Simulation summary

Task: estimate the HSE06 + spin-orbit coupling result for n-type carriers in TeS$_2$O$_8$ (#12).
Answer: thermopower at 600 K for a doping level of 1e+18 cm⁻³ -605 μV/K, thermopower at 600 K for a doping level of 1e+19 cm⁻³ -408 μV/K, thermopower at 600 K for a doping level of 1e+20 cm⁻³ -218 μV/K and thermopower at 600 K for a doping level of 1e+21 cm⁻³ -77 μV/K

Q: What does r²SCAN+rVV10 give for Ba$_2$SrSb$_2$ (#164) (T/K = 300)?
A: The percentage ratio of third-order to harmonic forces under classical thermal sampling is 20, the 4ph percentage of the scattering rate of heat-carrying modes is 11 and the 100 × κ$_C$/(κ$_P$ + κ$_C$) is 9.